Calculated properties

Experiment gives BN (zincblende, F-43m) at ambient pressure a thermal conductivity of 7.6 W/(cm K) (298 K).
Q: What does DFT (PBEsol) give for zinc-blende BN (at 16 GPa)?
A: The average κ_L at 300 K is 1095 W/(m K) and the Tr(κ_L)/3 at 300 K with zero isotopic mass variance is 2224 W/(m K).

Q: What does PET-MAD-S 1.6 (machine-learned potential) give for loellingite FeAs2 (-3% uniaxial strain along [100])?
A: The average κ_L at 300 K is 42.11 W/(m K) and the Tr(κ_L)/3 at 300 K with zero isotopic mass variance is 42.48 W/(m K).